Calculated properties

crystal	symmetry	theory	remark	result
Cs2LiLuCl6	Fm-3m	r²SCAN	-	magnetic moment 0.00 μB per formula unit
ScPd5Al2	I4/mmm	r²SCAN	-	magnetic moment 0.00 μB per formula unit
Tl2Cr3VO8	R-3m	PBE+U	another spin order may be lower	magnetic moment per formula unit 12.00 μB
RbWF7	R3	GGA-PBE	-	total magnetic moment per formula unit 0.00 μB